* Ag₃TaTe₄ in P-43m, #215: DFT-HSE06 high-frequency dielectric constant ε∞ 6.32, refractive index 2.51, refractive index anisotropy (Δn) 0.000, below-gap reflectance 0.186, electronic polarizability 39.1 Å³ per formula unit
* SrAlGeH in P3m1, #156: DFT-HSE06 high-frequency dielectric constant ε∞ 11.2, refractive index 3.34, refractive index anisotropy (Δn) 0.407, below-gap reflectance 0.291, electronic polarizability 14.3 Å³ per formula unit